## Ba₂Mg₁₂Sn₇ (space group P3̄), (101̄0) facet, terminated by Mg over Sn and Ba, from the bulk band edges
HSE06 results
surface electron affinity: 2.96 eV

## Be₁₆SnGe₁₅As₃₂ (space group P4̄)
r2SCAN, harmonic results
r2SCAN wavenumber of the lowest Γ-point optical phonon (negative when imaginary): 72 cm-1
highest zone-centre mode frequency from r²SCAN, neglecting LO–TO splitting: 550 cm-1
r2SCAN frequency of the softest cell-doubling mode (imaginary shown as negative): 53 cm-1
r2SCAN imaginary soft-mode frequency (most negative value, 0 if none): 0 cm-1
r²SCAN maximum phonon frequency ω_max: 551 cm-1
first moment of the normalized r2SCAN phonon density of states: 262 cm-1

## chalcopyrite CuBS₂
r2SCAN+rVV10 results
bulk modulus B_0: 127 GPa

## Cd₄S₃Se (space group Pmm2)
HSE06 results
computed E_gap: 1.85 eV

## RbMnMo₂O₈ (space group C2/m)
r2SCAN+U shifted to the HSE06 gap results
refractive index in the long-wavelength limit: 1.87
electronic contribution to the dielectric constant: 3.49
n(589 nm): 1.92
Δn(λ → ∞): 0.038
birefringence value (Δn) at λ = 589 nm: 0.047
constringence: 26

## BiScSe3 (space group P21/m)
r2SCAN + SOC results
remark: The undoped crystal's own electrons and holes change the coefficient by 10 μV/K or more up to 10¹⁸ per cm³ at 600 K and up to 10¹⁹ at 900 K, and the second set's often at heavier doping and lower temperature too. Those values hang on the gap, and on giving electrons and holes the same relaxation time. r2SCAN usually makes a gap too narrow. HSE06 gives these bands a gap of 0.84 eV
undoped electrical conductivity normalised by relaxation time τ (third principal axis, 300 K): 3.6e-06 ×10¹⁸ per Ω m s
undoped electrical conductivity normalised by relaxation time τ (third principal axis, 600 K): 0.0048 ×10¹⁸ per Ω m s
undoped electrical conductivity normalised by relaxation time τ (third principal axis, 900 K): 0.068 ×10¹⁸ per Ω m s

## SrLaAgTe3 (space group Cmcm)
r2SCAN+rVV10 results
remark: elastically unstable
elastic stiffness C11: 77.5 GPa
elastic stiffness C12: 28.8 GPa
elastic stiffness C13: 18.8 GPa
elastic stiffness C22: 57.2 GPa
elastic stiffness C23: 25.2 GPa
elastic stiffness C33: 63.6 GPa

## Ag3SF (space group R3)
r2SCAN results
remark: signs depend on the cell's orientation
electronic contribution to the electro-optic coefficient r51: 1.08 pm/V
electronic contribution to the electro-optic coefficient r13: 1.07 pm/V
electronic contribution to the electro-optic coefficient r11: -1.86 pm/V
electronic contribution to the electro-optic coefficient r22: 1.89 pm/V
electronic contribution to the electro-optic coefficient r33: -0.40 pm/V
electronic contribution to the electro-optic coefficient r41: 0.00 pm/V

## FrLi₃I₄ (space group Pm)
r2SCAN+rVV10 results
distance to the convex hull: 8 meV per atom
density: 4.29 g cm⁻³
formation enthalpy with spin-orbit coupling: -1.439 eV per atom

## Cl interstitial at the NiGe(212)/Ge(001) interface, 2D concentration of 1.55×10¹⁴ atoms per cm²
HSE06 results
remark: another sort of site lies lower; the contact is strongly strained; an idealized interface; the same calculation in r2SCAN failed its lab check
interfacial segregation energy (Ge bulk reference): -2.01 eV
segregation energy from bulk NiGe: -3.10 eV
impurity energy in bulk NiGe relative to bulk germanium: 1.09 eV

## Ag₂HgSe₂ (space group P1̄), zinc on the silver site, 1-in-14 replacement
r2SCAN results
substitution energy E_sub: 0.43 eV

## Ge–Sb–Te–Se glass (8 at.% Ge, 27 at.% Sb, 8 at.% Te and 57 at.% Se)
r2SCAN+rVV10 results
remark: a learned potential made the glass
density: 4.989 g cm⁻³
E-modulus: 18.363 GPa
mean coordination number ⟨r⟩: 2.503
average distance between bonded atoms: 2.587 Å
formation energy relative to the pure elements: -0.164 eV per atom

## WRh₅Pt₆ (space group Immm)
r2SCAN results
mean ε2 over 800–2500 nm (interband only, no Drude term): 93

## HfPd₁₂Cu₆ (space group R3̄)
r2SCAN results
density of electronic states at ε_F: 0.41 per eV per atom

## TaFeNiRu (space group Pmmm)
r2SCAN results
Ru 4d electron count per atom (filled states): 7.4
E_F-referenced center of mass of the occupied Ru 4d partial DOS: -2.86 eV

## Nb₃Si₂ (space group P4/mbm), (101) facet, 6.2 Å thick
PBEsol results
electron work function: 3.93 eV

## rutile (titania), 2.5 GPa
r2SCAN results
remark: doubtful
wavenumber of the lowest-lying optical phonon at the Brillouin zone centre (negative if imaginary): 90.57 cm-1

## Al2Ge2O7 (space group P21/c), (001) surface, ending in half a plane of O over O, from the bulk band edges
HSE06 results
surface ionisation energy: 9.83 eV

## LuS(100) (Fm3̄m) grown on NaCl(100) (Fm3̄m)
r2SCAN+rVV10 results
remark: this method failed a lab check: work of separation
ideal work of separation (W_sep): 0.891 J/m2

## V₁₄MoRu (space group P4/mmm)
r2SCAN results
density of electronic states at ε_F: 1.32 per eV per atom

## RbI(100) (Fm3̄m) on top of SrMoO₄(001) (I4₁/a)
r2SCAN+rVV10 with HSE06 band edges results
band offset VBM(RbI) − VBM(SrMoO₄): 1.87 eV
band offset CBM(RbI) − CBM(SrMoO₄): 1.30 eV

## La₃CuGeSe₇ (space group P6₃), vacant lanthanum site
HSE06 results
transition level (1+/2−) above E_v: 0.61 eV
transition level (1+/2−) below E_c: 1.54 eV
triple acceptor level (2−/3−) above E_v: 0.91 eV
triple acceptor level (2−/3−) below E_c: 1.24 eV

## HgTe (mercuric telluride) (space group P3₂21)
r2SCAN+rVV10 results
density: 8.84 g cm⁻³
energy relative to competing phases: 9 meV per atom
cohesive energy (E_coh): 1.78 eV per atom
observed: HgTe (F-43m): cohesive energy 1.64 eV per atom; HgTe (coloradoite, F-43m): density 8.0855 g/cm³ (X-ray)

## Ca4InO5 (space group I4/m)
r2SCAN results
E_f: -2.77 eV per atom